{"formula": "monoclinic Na3TiCl6 (sodium hexachlorotitanate(III))", "sg": "P2_1/c", "xc": "r²SCAN+U", "Nv at 300 K [cm⁻³]": 5.7e+20, "energy separation to the next valence band of the same spin [eV]": 0.00, "splitting between the highest spin-up and highest spin-down valence states [eV]": 1.73}
{"formula": "MnV2O4", "sg": "I41/a", "xc": "r²SCAN+U", "Nv at 300 K [cm⁻³]": 2.5e+21, "energy separation to the next valence band of the same spin [eV]": 0.00, "splitting between the highest spin-up and highest spin-down valence states [eV]": 0.77}
{"formula": "BaNbF6", "sg": "C2/m", "xc": "DFT-r2SCAN", "Nv at 300 K [cm⁻³]": 1.9e+21}
{"formula": "CsPuS2", "sg": "R-3m", "xc": "r²SCAN+rVV10", "Nv at 300 K [cm⁻³]": 1.3e+19, "energy separation to the next valence band of the same spin [eV]": 0.48, "splitting between the highest spin-up and highest spin-down valence states [eV]": 2.08}
{"formula": "monoclinic CuSeO4 (copper(II) selenate)", "sg": "C2/c", "xc": "DFT-r2SCAN", "Nv at 300 K [cm⁻³]": 5.6e+19, "energy separation to the next valence band of the same spin [eV]": 0.37, "splitting between the highest spin-up and highest spin-down valence states [eV]": 0.59}
{"formula": "monoclinic Ca2CeN4Pu", "sg": "P2/m", "xc": "DFT-r2SCAN", "Nv at 300 K [cm⁻³]": 1.5e+19, "energy separation to the next valence band of the same spin [eV]": 0.14, "splitting between the highest spin-up and highest spin-down valence states [eV]": 0.93}
{"formula": "triclinic Li4Mn3O16P4Sb", "sg": "P1", "xc": "r²SCAN+U", "Nv at 300 K [cm⁻³]": 2e+20, "energy separation to the next valence band of the same spin [eV]": 0.84, "splitting between the highest spin-up and highest spin-down valence states [eV]": 0.88}
{"formula": "ThPaV2O8", "sg": "I-4", "xc": "r²SCAN+U", "Nv at 300 K [cm⁻³]": 1.2e+21, "energy separation to the next valence band of the same spin [eV]": 0.11, "splitting between the highest spin-up and highest spin-down valence states [eV]": 2.01}
{"formula": "orthorhombic O9P2SrV2", "sg": "Pnma", "xc": "r²SCAN+U", "Nv at 300 K [cm⁻³]": 1.8e+20, "energy separation to the next valence band of the same spin [eV]": 0.00, "splitting between the highest spin-up and highest spin-down valence states [eV]": 2.22}
{"formula": "trigonal IKMgNiO6", "sg": "P312", "xc": "DFT-r2SCAN", "Nv at 300 K [cm⁻³]": 7.8e+20, "energy separation to the next valence band of the same spin [eV]": 0.00, "splitting between the highest spin-up and highest spin-down valence states [eV]": 0.06}
{"formula": "cubic La2Mn2O7", "sg": "Fd-3m", "xc": "r²SCAN+U", "Nv at 300 K [cm⁻³]": 1.8e+21, "energy separation to the next valence band of the same spin [eV]": 0.00, "splitting between the highest spin-up and highest spin-down valence states [eV]": 0.11}
{"formula": "rhombohedral CoLa2O12Sr2W2", "sg": "R-3m", "xc": "r²SCAN+U", "Nv at 300 K [cm⁻³]": 4e+20, "energy separation to the next valence band of the same spin [eV]": 0.15, "splitting between the highest spin-up and highest spin-down valence states [eV]": 0.35}
{"formula": "Am2O7Zr2 pyrochlore", "xc": "DFT-r2SCAN", "Nv at 300 K [cm⁻³]": 5.3e+20, "energy separation to the next valence band of the same spin [eV]": 0.00, "splitting between the highest spin-up and highest spin-down valence states [eV]": 2.30}
{"formula": "monoclinic MoO6Si2", "sg": "C2/c", "xc": "r²SCAN+U", "Nv at 300 K [cm⁻³]": 2.1e+20, "energy separation to the next valence band of the same spin [eV]": 0.10, "splitting between the highest spin-up and highest spin-down valence states [eV]": 1.75}
{"formula": "triclinic C7H17EuO11", "sg": "P-1", "xc": "r²SCAN+rVV10", "Nv at 300 K [cm⁻³]": 1.4e+21, "energy separation to the next valence band of the same spin [eV]": 0.00, "splitting between the highest spin-up and highest spin-down valence states [eV]": 0.15}
{"formula": "NdNiB5O10", "sg": "P21/c", "xc": "r²SCAN+U", "Nv at 300 K [cm⁻³]": 7e+20, "energy separation to the next valence band of the same spin [eV]": 0.00, "splitting between the highest spin-up and highest spin-down valence states [eV]": 0.15}
{"formula": "trigonal Br9Cr2NaRb3", "sg": "P-3m1", "xc": "r²SCAN+U+rVV10", "Nv at 300 K [cm⁻³]": 1.8e+20, "energy separation to the next valence band of the same spin [eV]": 1.14, "splitting between the highest spin-up and highest spin-down valence states [eV]": 1.19}
{"formula": "ilmenite-type MnO3Zn", "xc": "r²SCAN+U", "Nv at 300 K [cm⁻³]": 3.5e+20, "energy separation to the next valence band of the same spin [eV]": 0.16, "splitting between the highest spin-up and highest spin-down valence states [eV]": 0.42}
{"formula": "infinite-layer CuO2Sr", "sg": "P4/mmm", "xc": "DFT-HSE06", "Nv at 300 K [cm⁻³]": 1.6e+20}
{"formula": "monoclinic EuKO12P4", "sg": "P2_1/c", "xc": "DFT-r2SCAN", "Nv at 300 K [cm⁻³]": 1e+21, "energy separation to the next valence band of the same spin [eV]": 0.00, "splitting between the highest spin-up and highest spin-down valence states [eV]": 0.19}
{"formula": "monoclinic BaF8Ni2", "sg": "C2", "xc": "r²SCAN+U", "Nv at 300 K [cm⁻³]": 7.8e+19, "energy separation to the next valence band of the same spin [eV]": 0.65, "splitting between the highest spin-up and highest spin-down valence states [eV]": 0.60}
{"formula": "trigonal AgCs2I6Np", "sg": "P-3m1", "xc": "r²SCAN+rVV10", "Nv at 300 K [cm⁻³]": 9.7e+20, "energy separation to the next valence band of the same spin [eV]": 0.04, "splitting between the highest spin-up and highest spin-down valence states [eV]": 0.69}
{"formula": "tetragonal LiNpS2", "sg": "I4_1/amd", "xc": "DFT-r2SCAN", "Nv at 300 K [cm⁻³]": 3e+19, "energy separation to the next valence band of the same spin [eV]": 0.00, "splitting between the highest spin-up and highest spin-down valence states [eV]": 2.17}
{"formula": "orthorhombic CrS3Y", "sg": "Pnma", "xc": "DFT-r2SCAN", "Nv at 300 K [cm⁻³]": 1.7e+20, "energy separation to the next valence band of the same spin [eV]": 0.00, "splitting between the highest spin-up and highest spin-down valence states [eV]": 0.02}